Simulation summary

We ran hybrid DFT (HSE06) on BaInO3 (Pm-3m) and found that its density of states within about 0.4 eV of the Fermi level is 0.599 states/eV per atom. When an Al dopant on a Si site (3-fold site) in Hf3Ni2Si4 (C2/m) (1-in-12 replacement) is calculated with DFT (LDA), the density of states within about 0.4 eV of the Fermi level is 0.399 states/eV per atom. When FePdNi6 (P-6m2) is calculated with DFT (r2SCAN), the density of states within about 0.4 eV of the Fermi level is 1.043 states/eV per atom, the spin polarisation near the Fermi level is -70.93 % and the largest spin moment on one atom is 3.161 μB. When a neutral H interstitial in MnFePt2Ni12 (P4/mmm) (32-atom cell) is calculated with SOGGA11, the density of states within about 0.4 eV of the Fermi level is 1.406 states/eV per atom, the net spin moment of the cell is 25.64 μB and the largest spin moment on one atom is 3.003 μB. We ran mBEEF on RuCo3Ni4Ge4 (P3m1) and found that its density of states within about 0.4 eV of the Fermi level is 0.572 states/eV per atom, its spin polarisation near the Fermi level is -14.29 % and its largest spin moment on one atom is 1.306 μB. When Y3ZrIr2Rh2 (P4/mmm) (4 + 4 superlattice) is calculated with MS0 (remark: doubtful: differences from other cells or methods may come from unequal k-meshes, smearings or other settings), the density of states within about 0.4 eV of the Fermi level is 0.439 states/eV per atom. When HfMoCN (P-6) is calculated with r²SCAN+SOC, the density of states within about 0.4 eV of the Fermi level is 0.421 states/eV per atom. We ran DFT-PBEsol on W2Mo2Ni (P1) and found that its density of states within about 0.4 eV of the Fermi level is 1.026 states/eV per atom. When TaSbRh6 (P4/mmm) (1 + 1 superlattice) is calculated with HISS, the density of states within about 0.4 eV of the Fermi level is 0.352 states/eV per atom. When La4Te7 (Cmm2) is calculated with r²SCAN+D3(BJ)-ATM, the density of states within about 0.4 eV of the Fermi level is 0.146 states/eV per atom. We ran DFT (LDA) on Ni substituting for Mn (site 1 of 2) in Mn (P63/mmc) (16.7% Ni) (remark: doubtful: the average over energy may be far from the value at the Fermi level itself, and can even change the other way) and found that its density of states within about 0.4 eV of the Fermi level is 1.425 states/eV per atom. When a Ni dopant on a Sn site in RhSn2 (I4/mcm) (1-in-16 replacement) is calculated with hybrid DFT (HSE06), the density of states within about 0.4 eV of the Fermi level is 0.366 states/eV per atom. We ran DFT-PBEsol on Sc5GeS5 (C2/m) and found that its density of states within about 0.4 eV of the Fermi level is 0.213 states/eV per atom, its shear modulus (Hill average) is 57.37 GPa, its Young's modulus (Hill average) is 140.2 GPa, its Poisson's ratio (Hill average) is 0.222, its longitudinal speed of sound in a polycrystal is 6.661 km/s and its transverse speed of sound in a polycrystal is 3.981 km/s. When SrCaCoMoO6 (I-4) is calculated with DFT (LDA), the density of states within about 0.4 eV of the Fermi level is 0.341 states/eV per atom, the spin polarisation near the Fermi level is -81.19 % and the largest spin moment on one atom is 2.486 μB. We ran DFT (r2SCAN) on a neutral vacant La site in KLaFe2O6 (P4/mmm) (periodic cell with 40 atoms) and found that its density of states within about 0.4 eV of the Fermi level is 0.255 states/eV per atom, its spin polarisation near the Fermi level is -10.34 % and its largest spin moment on one atom is 3.144 μB. When neutral interstitial C in Zr4CO (P2/m) (periodic cell with 24 atoms) is calculated with DFT-PBEsol, the density of states within about 0.4 eV of the Fermi level is 0.622 states/eV per atom. When NiPt5Cu4Ga2 (C2/m) is calculated with DFT (r2SCAN), the density of states within about 0.4 eV of the Fermi level is 0.424 states/eV per atom, the highest zone-centre vibration of the computed cell is 236.7 cm⁻¹ and the energy of mixing from Ni3Cu2Ga and Pt3Cu2Ga in the Cmmm structure is -2.561 meV/atom. We ran r²SCAN+rVV10 on ordered MoIn0.5Ga0.5O4 (Imm2) and found that its density of states within about 0.4 eV of the Fermi level is 0.237 states/eV per atom, its spin polarisation near the Fermi level is 78.57 % and its largest spin moment on one atom is 0.890 μB. When ordered Ba0.5Sr0.5PdSiGe2 (Amm2) is calculated with hybrid DFT (HSE06), the density of states within about 0.4 eV of the Fermi level is 0.308 states/eV per atom. We ran DFT (r2SCAN) on Mn2Rh3Si (Cmmm) and found that its density of states within about 0.4 eV of the Fermi level is 0.289 states/eV per atom, its spin polarisation near the Fermi level is 51.91 % and its largest spin moment on one atom is 3.983 μB. We ran DFT (r2SCAN) on a neutral Al-on-Fe antisite in WFe4Al (F-43m) (24-atom cell) and found that its density of states within about 0.4 eV of the Fermi level is 0.602 states/eV per atom, its spin polarisation near the Fermi level is 15.77 %, its net spin moment of the cell is 29.2 μB and its largest spin moment on one atom is 2.348 μB. When IrMn (P4/mmm) (+0.5% biaxial strain in the (001) plane) is calculated with DFT (r2SCAN), the density of states within about 0.4 eV of the Fermi level is 1.107 states/eV per atom, the largest spin moment on one atom is 3.489 μB, the orbital moment of the most magnetic element is 0.074 μB, the energy relative to the unstrained cell is 0.556 meV/atom and the mean in-plane stress, positive in tension is 1.156 GPa. When Ru2PO5 (I4_1/amd) is calculated with SCAN+rVV10, the density of states within about 0.4 eV of the Fermi level is 0.170 states/eV per atom. We ran DFT (LDA) on a Ga dopant on a Ti site in Ti2C (I4_1/amd) (1-in-16 replacement) and found that its density of states within about 0.4 eV of the Fermi level is 0.606 states/eV per atom. We ran WC on an atomically thin sheet of Ta4WSe10 and found that its density of states within about 0.4 eV of the Fermi level is 0.469 states/eV per atom. We ran DFT (r2SCAN) on ZrTiNb2Si8 (C222) and found that its density of states within about 0.4 eV of the Fermi level is 0.253 states/eV per atom and its energy of mixing from TiNbSi4 and ZrNbSi4 in the F222 structure is 3.636 meV/atom. We ran DFT (r2SCAN) on WSi2 (Pnma) (biaxial ε_∥ = -1.6%, (001) plane) and found that its density of states within about 0.4 eV of the Fermi level is 0.095 states/eV per atom, its energy relative to the unstrained cell is 10.68 meV/atom and its mean in-plane stress, positive in tension is -7.821 GPa. We ran PBEsol+U+SOC on La6InSe8 (Fm-3m) and found that its density of states within about 0.4 eV of the Fermi level is 0.411 states/eV per atom. When a Hf dopant on an Y site (10-fold site) in Y3Pd2 (R-3) (1-in-18 replacement) is calculated with r²SCAN+SOC, the density of states within about 0.4 eV of the Fermi level is 0.947 states/eV per atom. When a Pb dopant on an Al site (site 1 of 2) in D022 VAl3 (1-in-27 replacement) is calculated with DFT (r2SCAN), the density of states within about 0.4 eV of the Fermi level is 0.241 states/eV per atom. When BaSr2ZrAl2O9 (P-3m1) (biaxial ε_∥ = -0.5%, (0001) plane) is calculated with HSE12+SOC, the density of states within about 0.4 eV of the Fermi level is 0.359 states/eV per atom, the energy relative to the unstrained cell is 0.653 meV/atom and the mean in-plane stress, positive in tension is -1.682 GPa. When CVMo (P-3m1) (2:2 superlattice) is calculated with DFT (r2SCAN), the density of states within about 0.4 eV of the Fermi level is 0.496 states/eV per atom.